Computed values

compound	space group	functional	remark	kinetic barrier to dissociative adsorption of N2 gas with the r2SCAN meta-GGA [eV]	dissociation barrier of adsorbed N2 (r2SCAN) [eV]	transition-state (TS) energy for N2 splitting at the r2SCAN level [eV]	E_FS(N2 dissociation, adjacent fragments, r²SCAN) [eV]
VS (11-20) surface	P6_3/mmc	DFT-r2SCAN	on (11−20), next to S and V	2.33	3.05	2.330	1.19